r2SCAN+SOC predicts that AlB2-type YB2 (P6/mmm) has a unit cell volume of 36.43 Å³, a number of formula units Z of 1 and a volume per atom of 12.14 Å³.